Simulation summary

| Crystal | Symmetry | Theory | Remark | Result |
|---|---|---|---|---|
| W3ZnC2N2 | P63/mmc | r²SCAN | - | volume of the conventional unit cell (Z = 2) 162.1 Å³ |
| Cu2CaSr3O6 | Cm, No. 8 | r²SCAN | - | volume of the conventional unit cell (24 atoms) 335.0 Å³ |
| Sn2Au3AgS4Te2 | P1, No. 1 | GGA-PBEsol | - | volume of the conventional unit cell 312.0 Å³; number of atoms in the cell 12 |
| Cs2SrSnCl6 | P4/mmm | GGA-PBE | - | volume of the conventional unit cell 367.1 Å³; number of atoms in the cell 10; volume per atom 36.71 Å³ |
| weberite-type La3TaO7 | Cmcm | N12 | - | volume of the conventional unit cell (Z = 4) 644.5 Å³ |
| WBeO4 | Pm-3n, No. 223 | r²SCAN | - | volume of the conventional unit cell (Z = 6) 840.6 Å³; volume per atom 23.35 Å³ |
| Au2K2Se3S | Amm2, No. 38 | SevenNet-0 (machine-learned potential) | - | volume of the conventional unit cell (16 atoms) 451.5 Å³; volume per atom 28.22 Å³ |
| RhCo4 | I4/m, No. 87 | r²SCAN | - | volume of the conventional unit cell 116.5 Å³; number of formula units Z 2 |
| CuNa2AsS4 | C2, No. 5 | r²SCAN | - | volume of the conventional unit cell 352.2 Å³; number of atoms in the cell 16 |
| CuPt2Hf | I4/mmm, No. 139 | r²SCAN+SOC | - | volume of the conventional unit cell 123.2 Å³; number of formula units Z 2 |
| Hf4CN2 | I-4m2 | PET-OMat-S (machine-learned potential) | - | volume of the conventional unit cell 189.9 Å³; number of atoms in the cell 14 |
| KTP-type KSnO5As | - | r²SCAN | - | volume of the conventional unit cell (64 atoms) 995.2 Å³; volume per atom 15.55 Å³ |
| In4AuLiSr2 | Amm2, No. 38 | GGA-PBEsol | - | volume of the conventional unit cell 401.5 Å³; number of atoms in the cell 16; volume per atom 25.09 Å³ |
| wurtzstannite ZnCu2GeS4 | - | GGA-PBEsol | - | volume of the conventional unit cell 290.0 Å³; number of atoms in the cell 16 |
| ZnBeLi2Sb2 | P-4m2, No. 115 | r²SCAN | - | volume of the conventional unit cell 118.7 Å³; number of formula units Z 1 |
| C16H48Ge4Tl2P2 | P-1, No. 2 | r²SCAN+D3(BJ) | doubtful: the cell isn't fully relaxed | volume of the conventional unit cell 736.5 Å³; number of formula units Z 1; volume per atom 10.23 Å³ |
| Pt10CsAs3 | Amm2, No. 38 | r²SCAN | - | volume of the conventional unit cell 527.2 Å³; number of atoms in the cell 28 |
| ZnCaP | C2/m, No. 12 | PET-MAD-S 1.6 (machine-learned potential) | - | volume of the conventional unit cell (Z = 4) 253.5 Å³ |
| CSi5 | I-4m2, No. 119 | MEAM (force field) | - | volume of the conventional unit cell 201.2 Å³; number of formula units Z 2 |
| Zn2Cd2S3Te | P3m1, No. 156 | mBEEF | - | volume of the conventional unit cell 199.4 Å³; number of formula units Z 1 |
| In5N3As2 | I-4m2, No. 119 | GGA-PBE | - | volume of the conventional unit cell 415.1 Å³; number of atoms in the cell 20; volume per atom 20.75 Å³ |
| GaTi5Y2Ge2 | I4/mmm, No. 139 | GGA-PBE | - | volume of the conventional unit cell (20 atoms) 382.4 Å³ |
| MoMgBaO5 | P2_12_12_1, No. 19 | r²SCAN | - | volume of the conventional unit cell (Z = 4) 487.4 Å³ |
| TlAg2CsSe2 | P-3m1, No. 164 | r²SCAN | - | volume of the conventional unit cell 175.7 Å³; number of formula units Z 1; volume per atom 29.28 Å³ |